| Formula | Space group | Case | Method | Remark | Result |
|---|---|---|---|---|---|
| orthorhombic InY₃S₆ | #58 | - | HSE | - | theoretical bandgap energy 1.86 eV |
| orthorhombic W₅Ta | #65 | - | r²SCAN | - | rigidity modulus 142 GPa; Young's modulus (Y) 367 GPa; Poisson coefficient 0.30; ρ_calc 18.8 g/cm3; bulk modulus 300 GPa; universal anisotropy index A^U 0.05 |
| rhombohedral LiNO₃ | #167 | (101̄4) surface plane, outermost layer O, subsurface LiNO | r²SCAN | - | surface relaxation Δz of the outer O atoms (relative to the slab center, outward positive) -0.03 Å |
| Ba2Cu4InGe3 | P-4m2 | - | r²SCAN | - | plasma energy 4.55 eV; root-mean-square Fermi velocity 5.92 ×10⁵ m/s; product of resistivity and mean free path 14.6 ×10⁻¹⁶ Ω m²; smallest intraband plasma frequency 3.58 eV; Drude plasma energy (maximum over directions) 4.97 eV; figure of merit ρλ along the optimal transport axis 12.2 ×10⁻¹⁶ Ω m² |
| monoclinic C₆H₁₄N₈O₄ | #14 | - | r²SCAN+rVV10 | - | number of electrons in occupied 2p states per C atom 2.1; centre of gravity of the occupied C 2p states with respect to the top of the valence band -6.56 eV; number of electrons in occupied 1s states per H atom 0.5; centre of gravity of the occupied H 1s states with respect to the top of the valence band -8.64 eV; number of electrons in occupied 2p states per O atom 4.7; centre of gravity of the occupied O 2p states with respect to the top of the valence band -4.23 eV |
| monoclinic VYOSe₂ | #12 | at 10 GPa | HISS | doubtful | theoretical bandgap energy 0.42 eV |
| La2Ag2Ti3O10 | I4/mmm | electrons | r²SCAN + SOC | - | maximum power factor per unit relaxation time (PF/τ) at 300 K 5.2 ×10¹⁰ W/(m K² s); maximum power factor per unit relaxation time (PF/τ) at 600 K 15 ×10¹⁰ W/(m K² s); maximum power factor per unit relaxation time (PF/τ) at 900 K 26 ×10¹⁰ W/(m K² s) |
| Cd5Se4Te | R3m | - | PET-OMAD-S (machine-learned potential) | - | min. optical phonon freq. at Γ (imag. as negative) 21.28 1/cm; average lattice thermal conductivity at 300 K 3.952 W/mK; lattice contribution to the thermal conductivity normal to the c axis at 300 K 4.048 W/mK; lattice thermal conductivity parallel to c (300 K) 3.758 W/mK; orientation-averaged phonon thermal conductivity at 300 K for isotopically pure material 4.012 W/mK |
| monoclinic Ga₃In₂P₄Sb | #8 | under uniaxial strain of +1.2% in the [010] direction | HSE | - | theoretical bandgap energy 1.48 eV |
| CdₓPb₁₋ₓSe (x = 0.639) | #186 | random-alloy phase | HSE | The cell didn't keep the structure that is given, since its atoms moved up to 1.8 Å from their sites, so its values are those of a distorted form | theoretical bandgap energy 1.87 eV |
| Re on ZnO(0001) | - | - | r²SCAN with HSE06 band edges | this method failed its lab check | n-type SBH -1.08 eV; p-type SBH 3.58 eV |
| Ba3Ru4Ga4 | I-43m | - | r²SCAN | - | Ba 5d partial density of states at the Fermi level per eV per Ba atom 0.17; Ru 4d partial density of states at the Fermi level per eV per Ru atom 0.53; Ga 4s partial density of states at the Fermi level per eV per Ga atom 0.009; Ga 4p partial density of states at the Fermi level per eV per Ga atom 0.13 |
| Re (0001)–MgF₂ (100) interface | - | - | r²SCAN+rVV10 | this method failed a lab check: a work of adhesion's change between two substrates | separation work 0.48 J/m²; adhesion energy W_ad (capped at twice the metal's surface energy) 0.48 J/m²; angle of contact 148 deg |
| monoclinic PdRh₆Cr₂ | #12 | - | r²SCAN | - | μ_Cr 2.89 Bohr magnetons; μ_Pd -0.21 Bohr magnetons |
| tetragonal Zn₂AuIr | #123 | - | r²SCAN | - | optical absorption per unit volume of a small spherical particle in water between 400 and 700 nm 15 μm²/μm³; optical absorption per unit volume of a small spherical particle in water between 700 and 1350 nm 6.8 μm²/μm³ |
| glassy Hf₀.₇₄Si₀.₁₈Al₀.₀₈O₁.₉₆ | - | - | r²SCAN with HSE06's shift | a learned potential made the glass | theoretical optical band gap (Tauc) 5.853 eV; refractive index (633 nm) 1.930 |
| m-HfO₂ | - | C_O–Hᵢ | HSE | C_O–H_i(+5) may not be converged | total spin moment for q = +5 0 Bohr magnetons |
| film of Ba₂NF (101̄4) [R3̄m] on BaTiO₃ (100) [Amm2] | - | - | r²SCAN+rVV10 | - | ideal work of separation (W_sep) 3.17 J/m²; shortest interatomic distance across the interface 1.80 Å; interfacial dipole -2.68 eV |
| Cs2LiPO4 | Cmc21 | holes | r²SCAN + SOC | The holes are so heavy that they may hop rather than move in bands, which the calculation assumes | thermoelectric power (TEP) at 300 K with doping of 1e+18 per cubic centimetre 758 μV K⁻¹; thermoelectric power (TEP) at 300 K with doping of 1e+19 per cubic centimetre 559 μV K⁻¹; thermoelectric power (TEP) at 300 K with doping of 1e+20 per cubic centimetre 361 μV K⁻¹; thermoelectric power (TEP) at 300 K with doping of 1e+21 per cubic centimetre 162 μV K⁻¹ |
| KB5O6(OH)4·2H2O | Aea2 | - | r²SCAN+rVV10 | - | elastic constant C11 82.7 GPa; elastic constant C12 7.2 GPa; elastic constant C13 8.9 GPa; elastic constant C22 46.8 GPa; elastic constant C23 32.2 GPa; elastic constant C33 34.6 GPa |
| tetragonal CuZrSiP | #129 | - | r²SCAN | - | coefficient of thermal expansion (CTE) in the a direction at 300 K 9.2 ppm/°C; linear thermal expansion coefficient α_b at 300 K 9.2 ppm/°C; linear thermal expansion coefficient along the c axis at 300 K 11.6 ppm/°C |
| orthorhombic Y₃PSe₂ | #71 | - | r²SCAN | - | Y 4d partial density of states at the Fermi level per eV per Y atom 0.61; P 3p partial density of states at the Fermi level per eV per P atom 0.061; Se 4p partial density of states at the Fermi level per eV per Se atom 0.065 |
| YP2O7 | Pa-3 | - | r²SCAN | - | average atomic basin volume of yttrium from Bader analysis 12.6 Å3; average atomic basin volume of phosphorus from Bader analysis 2.8 Å3; average atomic basin volume of oxygen from Bader analysis 18.7 Å3 |
| zinc-blende InP | #216 | N_P–N_P | HSE | shallow levels aren't counted | sole stable charge state q 0 e |